According to r2SCAN+rVV10, monoclinic CaSnBr<sub>4</sub> (C2/m, no. 12) has a lowest optical phonon at the zone centre (negative if imaginary) of 32.18 cm⁻¹.
At the r²SCAN level, orthorhombic Ga<sub>2</sub>Al<sub>2</sub>PAs<sub>3</sub> (Amm2, no. 38) shows a lowest optical phonon at the zone centre (negative if imaginary) of 69.37 cm⁻¹, a mean lattice thermal conductivity at 300 K of 35.77 W/(m K) and a mean lattice thermal conductivity at 300 K with a single isotope of each element of 36.49 W/(m K).
At the r²SCAN level, L10 AuCu (uniaxial strain ε = +1% along [100]) shows a lowest optical phonon at the zone centre (negative if imaginary) of 135.8 cm⁻¹.
At the PET-OMat-S (machine-learned potential) level, WC-type MoP shows a lowest optical phonon at the zone centre (negative if imaginary) of 372.1 cm⁻¹.
According to SevenNet-l3i5 (machine-learned potential), tetragonal V<sub>3</sub>Cr (P4/mmm, no. 123) (at the lattice parameters of Ta<sub>3</sub>Cr) has a lowest optical phonon at the zone centre (negative if imaginary) of -112.0 cm⁻¹.
At the HSE level, cubic Co<sub>3</sub>Si (Pm-3m, no. 221) shows a lowest optical phonon at the zone centre (negative if imaginary) of 188.9 cm⁻¹.